Q: What does GGA-PBEsol give for CoRh2S4 [Fd-3m]?
A: The density of states within about 0.4 eV of the Fermi energy is 0.565 states/eV per atom.

Q: What does r2SCAN+SOC give for MgSc14Hf [P4/mmm]?
A: The density of states within about 0.4 eV of the Fermi energy is 1.602 states/eV per atom.

Task: estimate the GGA-PBEsol result for Sr3Zn6Ga3PbGe2 [Fmm2].
Answer: density of states within about 0.4 eV of the Fermi energy 0.262 states/eV per atom

Task: estimate the rVV10 result for the point defect P_Se (site 1 of 3) in ordered Hf0.5Zr0.5Se1.5Te0.5 [P-3m1] (on 1 of 18 sublattice sites).
Answer: density of states within about 0.4 eV of the Fermi energy 0.231 states/eV per atom

Q: What does r²SCAN give for TaMoN2 [Pmm2] (Pmm2 chemical order, 33% hetero-pairs)?
A: The density of states within about 0.4 eV of the Fermi energy is 0.395 states/eV per atom and the energy per atom referenced to the Pmm2-ordered phase with 17% unlike pairs is 0.024 meV/atom.

Task: estimate the GGA-PBEsol result for Ru substituting for Ge in L12 Ni3Ge [Pm-3m] (1 in 8).
Answer: density of states within about 0.4 eV of the Fermi energy 0.866 states/eV per atom, spin polarization near the Fermi level -4.21 %, total spin moment m_s of the cell 2.661 μ_B and largest atomic spin magnetic moment 0.900 μ_B

Task: estimate the r²SCAN result for a neutral Si vacancy (3-fold site) in Y2Au2Si3 [P21/m] (28-atom cell).
Answer: density of states within about 0.4 eV of the Fermi energy 0.293 states/eV per atom

Q: What does r²SCAN give for the point defect N_i (q = 0) in YCu3Al2 [P6/mmm] (36-atom host supercell)?
A: The density of states within about 0.4 eV of the Fermi energy is 0.382 states/eV per atom.

Q: What does LDA give for CuInGa4O8 [F-43m]?
A: The density of states within about 0.4 eV of the Fermi energy is 0.504 states/eV per atom and the largest atomic spin magnetic moment is 0.000 μ_B.

Task: estimate the r²SCAN result for PtFe2Pd [P4/mmm].
Answer: density of states within about 0.4 eV of the Fermi energy 0.617 states/eV per atom, spin polarization near the Fermi level -60.29 %, ω_max(Γ) of the simulation cell 250.8 cm^-1 and largest atomic spin magnetic moment 3.282 μ_B

Task: estimate the LDA result for the point defect Si_Sn in Cu2SnTe3 [Cm] (on 1 of 5 sublattice sites).
Answer: density of states within about 0.4 eV of the Fermi energy 0.195 states/eV per atom

Q: What does HSE give for ordered Hf0.25Zr0.75Sb0.5P0.5 [P3m1]?
A: The density of states within about 0.4 eV of the Fermi energy is 0.222 states/eV per atom.

Q: What does r²SCAN give for the point defect Ag_In (site 1 of 2) in CrAu12In3 [P4/mmm] (on 1 of 6 sublattice sites)?
A: The density of states within about 0.4 eV of the Fermi energy is 0.329 states/eV per atom, the spin polarization near the Fermi level is 1.26 %, the total spin moment m_s of the cell is 8.892 μ_B and the largest atomic spin magnetic moment is 4.027 μ_B.

Q: What does HSE give for TaFePd14 [P4/mmm]?
A: The density of states within about 0.4 eV of the Fermi energy is 0.520 states/eV per atom, the spin polarization near the Fermi level is -30.77 % and the largest atomic spin magnetic moment is 3.861 μ_B.

Task: estimate the LDA result for the point defect Si_Ge in Ti2GeN [R-3m] (on 1 of 7 sublattice sites).
Answer: density of states within about 0.4 eV of the Fermi energy 0.679 states/eV per atom

Task: estimate the r2SCAN+rVV10 result for VCo2Ge [I4/mmm].
Answer: density of states within about 0.4 eV of the Fermi energy 0.573 states/eV per atom, spin polarization near the Fermi level 97.69 % and largest atomic spin magnetic moment 1.198 μ_B

Q: What does HSE give for the point defect Zr_Ti in ordered Hf0.5Ti0.5Ir2Zn [P4/mmm] (on 1 of 4 sublattice sites) (remark: doubtful)?
A: The density of states within about 0.4 eV of the Fermi energy is 0.096 states/eV per atom.

Q: What does r2SCAN+rVV10 give for Hf4RhPd3 [Pm]?
A: The density of states within about 0.4 eV of the Fermi energy is 0.711 states/eV per atom.

Task: estimate the M06-SX result for GeSi3C3Sn [P3m1] (-3% uniaxial strain along [0001], other dimensions held).
Answer: density of states within about 0.4 eV of the Fermi energy 0.069 states/eV per atom

Q: What does HSE give for VCrGaC [P63mc]?
A: The density of states within about 0.4 eV of the Fermi energy is 0.415 states/eV per atom.

Q: What does MGGAC give for Fe4CoNiB4 [C2/m]?
A: The density of states within about 0.4 eV of the Fermi energy is 0.516 states/eV per atom, the spin polarization near the Fermi level is -46.38 % and the largest atomic spin magnetic moment is 2.591 μ_B.

Q: What does r²SCAN give for Hf3Zr6N [Cmc21]?
A: The density of states within about 0.4 eV of the Fermi energy is 0.734 states/eV per atom.

Q: What does r²SCAN give for the point defect v_Ba (q = 0) in Ba3Co4Ge4 [I-43m] (33-atom host supercell) (remark: doubtful: a missing or small moment may come from starting with too little spin, or none)?
A: The density of states within about 0.4 eV of the Fermi energy is 0.805 states/eV per atom.

Q: What does r2SCAN+SOC give for TiNb2Al9 [Fmmm] (at 5 gigapascals)?
A: The density of states within about 0.4 eV of the Fermi energy is 0.259 states/eV per atom.